DFT results

Al3InO4 in Amm2; SG4; unit cell volume: 224.0 Å³; number of formula units Z: 2
Ge; PBE; cell volume: 191.1 Å³; number of atoms in the cell: 8
CdHg2MnS4 in Cm; PBEsol (remark: not the ground state); unit-cell volume (16 atoms): 382.3 Å³
Fe3C-type Pd3Si; vdW-DF-cx; cell volume: 229.0 Å³; number of atoms in the cell: 16